First-principles data

We ran the RPA on the bulk modulus (on r²SCAN's orbitals) on ZrNiSi (space group Pnma) and found that its B0 (RPA) is 173 GPa.